[EAM (force field)] Pt3AuPd2Cu6 (space group I4mm) (remark: doubtful: it relaxed to a cell whose proportions differ from the given one's by over 8%): conventional cell volume = 316.8 Å³, number of atoms in the cell = 24
[DFT (PBE)] La2NiLiSb4 (space group P-4m2): unit cell volume (Z = 1) = 201.0 Å³
[DFT (PBEsol)] Fe₈H₃ (space group Pbam): unit cell volume = 171.4 Å³, number of atoms in the cell = 22, volume per atom = 7.790 Å³
[WC] FeAlSn (space group I4mm): unit-cell volume = 91.92 Å³, number of atoms in the cell = 6, volume per atom = 15.32 Å³